DFT results

1. PtSn4 (Ccce): r2SCAN meta-GGA permittivity at 633 nm (ε1) -7.4, permittivity at 633 nm (ε2) 35